SrAu2GeSe4 (I222) by HSE06 + spin-orbit coupling → intrinsic conductivity per unit relaxation time (σ/τ) at T = 600 K 7.4e-05 ×10¹⁸ per Ω m s, intrinsic conductivity per unit relaxation time (σ/τ) at T = 900 K 0.0051 ×10¹⁸ per Ω m s